Computed values

monoclinic Pt3Si / r2SCAN meta-GGA / plasma energy 2.3 eV / root mean square Fermi speed 0.45 ×10⁶ m/s / states of both spins at Fermi level 0.15 per eV per atom / electron phonon coupling lambda 0.13 / transport electron phonon coupling 0.13 / phonon energy below which half of the transport coupling lies 11 meV
tetragonal CaYPt2 (P4/mmm) / PBEsol + SOC / plasma energy 5.8 eV / root mean square Fermi speed 0.79 ×10⁶ m/s / coupling weighted logarithmic mean phonon energy 8.9 meV / coupling weighted root mean square phonon energy 12 meV / lambda times mean square phonon energy 35 meV² / phonon energy below which half of lambda lies 7.9 meV
tetragonal Y5GaSe4 (I4/m) / r2SCAN meta-GGA / plasma energy (a) 3.6 eV / plasma energy (c) 4.2 eV
hexagonal Y3PdZn3Si2 (P-62m) / r2SCAN meta-GGA / plasma energy (a) 2.6 eV / plasma energy (c) 3.4 eV